| Formula | Symmetry | System | Theory | Remark | Result | measured |
|---|---|---|---|---|---|---|
| face-centered cubic actinium(110) contact to orthorhombic perovskite yttrium scandate (001) | - | - | r2SCAN+rVV10 with HSE06 band edges | this method failed a lab check: a barrier's change between two metals on one substrate | n-type barrier height 2.23 eV; p-type barrier height 4.07 eV | - |
| BeTe<sub>2</sub>Zn | Pna2<sub>1</sub>, #33 | - | r2SCAN+rVV10 and r2SCAN | - | hole polaron coupling constant (Froehlich alpha) 0.448; E<sub>b</sub> (hole polaron) 15 meV; m* (hole polaron) 0.66 mₑ; average LO phonon energy 32 meV | - |
| amorphous Sn73Si27 oxide | - | - | r2SCAN | a learned potential made the glass | static k value 11.246 | - |
| La3Mo2O10 | P1 | - | r2SCAN+U and HSE06 | - | centre of the most intense infrared absorption band 649 cm⁻¹; integrated IR intensity (strongest peak) 1533 km/mol; total IR intensity 16924 km/mol; highest longitudinal-optic (LO) polar mode frequency 856 cm⁻¹ | - |
| Cl<sub>4</sub>KLiSr | P2<sub>1</sub>/m, #11 | - | r2SCAN+rVV10 | - | average electron effective mass 0.47 mₑ | - |
| N<sub>2</sub>O | Pnma, #62 | - | HSE06+D3 | - | theoretical E<sub>gap</sub> 7.61 eV | - |
| In<sub>3</sub>Zn<sub>3</sub>Zr<sub>2</sub> | Pmmm, #47 | - | r2SCAN | - | volume 19.0 Å³/atom | - |
| CrB-type BTa | - | +1% biaxial strain parallel to (001), zero out-of-plane strain | PBEsol | - | theoretical E<sub>gap</sub> 0.00 eV | unstrained BTa (Cmcm): band gap 0 eV (a metal, no gap) |